At the r2SCAN level, Zr6PdGa (Pm-3) shows a colour CIELAB (L*) of 86, a colour CIELAB (a*) of 2, a colour CIELAB (b*) of 8 and a colour CIELAB (C*) of 8.

According to r²SCAN+rVV10 with HSE06 band edges, Sb_Ge in beta-GeS2 (P2_1/c) (atomic position 4e: 0.34, 0.5, 0.7) has a transition level above valence band (+1/0) of 1.59 eV, a transition level below conduction band (+1/0) of 1.88 eV, a transition level above valence band (0/-1) of 2.04 eV and a transition level below conduction band (0/-1) of 1.43 eV.

According to r2SCAN, aluminum-vacancy-assisted migration of aluminum-site magnesium in wurtzite AlN (q = -4) (remark: The guest and the vacancy have formal charges of one sign, so they may repel, and be kept together only by the definition) has a migration barrier (within the (0 0 1) plane) of 2.38 eV, a top of the highest hop in which the guest moves of 1.51 eV and a upper bound on the migration barrier (in all three dimensions) of 2.82 eV.

At the r²SCAN+rVV10 with HSE06 band edges level, Zr_Y in Y2MgSe4 (Fd-3m) (in the growth regime where the defect forms most readily) (remark: further charges may be stable) shows a formation energy with Fermi level at valence band top (charge +1) of -1.39 eV and a formation energy with Fermi level at valence band top (charge 0) of 0.33 eV.

According to r²SCAN+rVV10 with HSE06 band edges, As_Se in Y2Se3 (Fddd) (32h position, fractional coordinates 0.12, 0.37, 0.21, optimal growth conditions for forming this defect) has a formation energy with Fermi level at valence band top (charge +3) of 0.89 eV, a formation energy with Fermi level at valence band top (charge +2) of 1.29 eV, a formation energy with Fermi level at valence band top (charge +1) of 1.29 eV, a formation energy with Fermi level at valence band top (charge 0) of 1.57 eV and a formation energy with Fermi level at valence band top (charge -1) of 2.46 eV.

According to r2SCAN, GaNbO4 (C2/m) has a strongest Raman line of 910 cm-1, a strongest Raman line percent of area of 22, a strongest Raman line efficiency of 280 ×10⁻⁹ per cm per sr, a total Raman efficiency of 1300 ×10⁻⁹ per cm per sr and a mean electronic permittivity of 4.22.

According to r²SCAN shifted to the HSE06 gap, Na2PtSe2 (Cmc2_1) has a calculated onset above band gap of 0.63 eV, an onset of direct absorption at 10 per μm of 2.66 eV, a direct absorption at 589 nm of 0.00 per μm and an efficiency of an ideal solar cell 0.5 μm thick by direct absorption of 9.4 %.

At the optPBE-vdW level, La4OsRhFe2Si8 (Cm) shows a density of states within about 0.4 eV of the Fermi level of 0.551 states/eV per atom.